Calculated properties

| Compound | Space group | System | Functional | Remark | Result |
|---|---|---|---|---|---|
| monoclinic hafnium oxide | P21/c, #14 | La-on-Hf substitution paired with a Ta-on-Hf substitution | hybrid DFT (HSE06) | - | μ_spin(q = +1) 1 μ_B; μ_spin(q = 0) 0 μ_B; μ_spin(q = -1) 1 μ_B; μ_spin(q = -2) 2 μ_B |
| orthorhombic Sc2GeSe | Pmmn, #59 | - | DFT (r2SCAN) | - | intraband plasma frequency 2.11 eV; vF,rms 5.04 ×10⁵ m/s; figure of merit ρ0λ 58.3 ×10⁻¹⁶ Ω m²; lowest Drude plasma frequency 1.87 eV; maximum Drude plasma frequency 2.24 eV; resistivity scaling figure of merit ρλ for the best axis 53.7 ×10⁻¹⁶ Ω m² |
| TlBi(SO4)2 | R-3 | - | DFT (r2SCAN) | - | electron effective mass mn* (density of states) 2.9 m_e; conduction-band effective DOS at 300 K 1.3e+20 cm^-3; energy of the next conduction band above the lowest one 0.31 eV; effective mass (holes) 1.7 m_e; hole density-of-states effective mass 2.7 m_e; VB effective density of states at 300 K 1.1e+20 cm^-3 |
| orthorhombic Gd2TeO6 | P212121, #19 | - | DFT (r2SCAN) | - | Curie–Weiss temperature -3.0 K |
| BaAuI6 | P-1 | - | r2SCAN+rVV10 | - | formation energy from the elements -0.74 eV per atom |
| monoclinic AuSbO4 | P21/c, #14 | - | DFT (r2SCAN) | - | formation energy from the elements -0.88 eV per atom |
| ScPtCuZn | I-4m2 | on the lattice of ScPtPdZn | hybrid DFT (HSE06) | - | softest optical mode frequency at q = 0 (negative if unstable) 90.51 cm-1 |
| rhombohedral ZnPdF6 | R-3, #148 | - | G₀W₀@r2SCAN | - | theoretical Eg (G0W0) 4.63 eV |
| P4/nmm PrOCl(001) on I-42d CuInSe2(110) | - | - | r2SCAN+rVV10 with HSE06 band edges | 4f levels left out | VBO (film relative to the substrate) -2.58 eV; CBO (film relative to the substrate) 2.57 eV |
| Y8S7 | Fm-3m | - | DFT (r2SCAN) | - | avg. Bader charge (Y) 1.55 e; avg. Bader charge (S) -1.78 e |
| Mg2MnNi3 | P63/mmc | (10-10) surface, 12.7 Å film | HISS | - | mean density of states in a window of roughly ±0.2 eV centred on EF 0.259 states/eV per atom; spin polarization near EF -6.09 %; largest local magnetic moment (spin contribution) 4.041 μ_B |
| LaCuTe2 | P2/m | - | r2SCAN+rVV10 | - | hole effective mass along b 0.59 m_e; mh at 17° to [001] 0.63 m_e; m* of holes at 17° from the normal to (100) 0.68 m_e |